Computed values

Crystal	Symmetry	Theory	Energy above the convex hull [meV atom⁻¹]	Cohesive energy of the solid [eV per atom]	Total density of states (TDOS) at E_F [per eV per atom]	Bare Sommerfeld coefficient [mJ/(mol K²)]	D_calc [g cm⁻³]	Energy of formation including the spin-orbit interaction [eV per atom]
Sr4AuBi2	R-3m, rhombohedral	r2SCAN+rVV10	96	3.32	0.49	8.12	6.43	-0.922